crystal	symmetry	theory	result
Ir<sub>2</sub>SrGe<sub>2</sub>	Fmmm	DFT-PBEsol	conventional cell volume (20 atoms) 371.9 Å³; volume per atom 18.60 Å³
CuSnO2	P4mm	PBE+D3(BJ)	cell volume V (Z = 1) 61.19 Å³